When B5PAs2Sb2 [Imm2] is calculated with HSE06, the calculated energy band gap is 1.00 eV.

When orthorhombic Ba2Au2Zn [#71] is calculated with HSE06 (remark: doubtful: it includes the strain energy of another functional's geometry), the formation energy is -0.54 eV per atom.

We ran MS-PBEl on Cr2IrRh [P4/mmm] and found that its volume per atom is 12.6 Å^3/atom.

When ScNi on AlN(0001) is calculated with r2SCAN with HSE06 band edges (remark: this method failed its lab check), the electron injection barrier is 2.95 eV and the hole injection barrier is 2.66 eV.

We ran r2SCAN on Tb3ONSe2 [C2/m] (at 600 K) and found that its κ-weighted median phonon group velocity for transport along the least conductive direction is 1.6 km s⁻¹ and its median heat-carrier lifetime in the least thermally conductive direction is 9.3 ps.

We ran r2SCAN on tetragonal Y3TiPt12 [#123] and found that its colour parameter L* is 81, its a* value is 1, its b* coordinate in CIELAB colour space is -5 and its CIE 1976 a,b chroma is 5.

We ran r2SCAN+U+rVV10 on triclinic C6H12K2MnN8O16 [#2] and found that its NV (300 K) is 4.5e+20 cm⁻³, its energy offset ΔE to the next same-spin valence band is 0.38 eV and its separation of the valence-band edges of the two spin channels is 0.59 eV.

We ran r2SCAN with spin–orbit coupling on holes in trigonal Ca5Ta4O15 [#164] and found that its max. power factor/τ (Seebeck magnitude ≥ 100 μV/K, T = 300 K) is 4.2 ×10¹⁰ W/(m K² s).